DFT results

Within r2SCAN+U, Cr2O6Pd in P42/mnm is found to have a magnetic moment per formula unit of 4.00 μB.
NbVO4 in P212121 was studied in HSE06+D3, where its total magnetization per formula unit equals 2.00 μ_B.
MoN4Zn3 in P-43m was studied in HSE06 hybrid DFT, where its total magnetic moment equals 0.00 μB/formula unit.
SeY in P63/mmc was studied in r2SCAN meta-GGA, where its total magnetization per formula unit equals 0.00 μ_B.
Within r2SCAN meta-GGA, LiMnSe2 in P-3m1 (remark: the magnetic order is undecided) is found to have a net magnetic moment of 4.0 μB/formula unit.
Within r2SCAN meta-GGA, NiPt in Pm is found to have a total magnetic moment of 1.2 μB per formula unit.
MoPt9Sc2 in P4/mmm was studied in r2SCAN meta-GGA, where its total magnetic moment per formula unit equals 0.00 μB.
Within r2SCAN meta-GGA, CuGeTi in P-62m is found to have a magnetic moment of 0.00 μB per formula unit.
Within r2SCAN meta-GGA, Co2Ni6Ti in C2/m is found to have a net moment per formula unit of 6.36 μB.
Within r2SCAN+U, GaO5V2 in P-1 is found to have a net moment of 0.00 μB/formula unit.
PtSn4 in Ccce was studied in r2SCAN meta-GGA, where its magnetic moment per formula unit equals 0.00 μB.
Within r2SCAN meta-GGA, monoclinic LiVO3 in C2/c is found to have a total magnetic moment of 0.00 μB/formula unit.
Within HSE06 hybrid DFT, CdO2Zn in Pna21 is found to have a total magnetic moment of 0.00 μB per formula unit.
Co8Ir2NiPt in C2 was studied in r2SCAN meta-GGA (remark: another spin order may be lower), where its total magnetic moment equals 17.07 μB per formula unit.
Fe2O3·H2O in P2/c was studied in r2SCAN+U+rVV10, where its net moment equals 0.00 μB/formula unit.
NaHPO3F in Cc was studied in r2SCAN+rVV10, where its total magnetization per formula unit equals 0.00 μ_B.